crystal	space group	theory	result
InSiTe3	P-31m	r2SCAN meta-GGA	unit-cell volume (10 atoms) 328.5 Å³
Na2Sn3GeTe6	C2/m	PET-OMAD-S (machine-learned potential)	unit-cell volume 696.8 Å³; number of atoms in the cell 24
WTa	Pm-3m	r2SCAN meta-GGA	unit-cell volume (2 atoms) 33.60 Å³
InAl2Se3	C2/m	HSE06+D3	unit-cell volume (Z = 4) 652.7 Å³
Rb2GeW3O12	P4332	r2SCAN meta-GGA	unit-cell volume 1036 Å³; number of atoms in the cell 72
HfNbSi2	Pmn21	r2SCAN meta-GGA	unit-cell volume 128.8 Å³; number of formula units Z 2
NaOCN	R3m	rev-vdW-DF2	unit-cell volume (hexagonal axes) 169.6 Å³; number of formula units Z 3
Ga5Pd2La4	P2/m	r2SCAN meta-GGA	unit-cell volume (11 atoms) 265.4 Å³
MgHg2Se2Te	Imm2	r2SCAN meta-GGA	unit-cell volume 366.6 Å³; number of atoms in the cell 12
Be5Hf	P6/mmm	r2SCAN meta-GGA	unit-cell volume (Z = 1) 60.72 Å³
CuNa5N2	I4/mmm	DFT (PBEsol)	unit-cell volume (16 atoms) 366.9 Å³
NiMnGe	Pnma	DFT (PBEsol)	unit-cell volume 149.1 Å³; number of atoms in the cell 12; volume per atom 12.42 Å³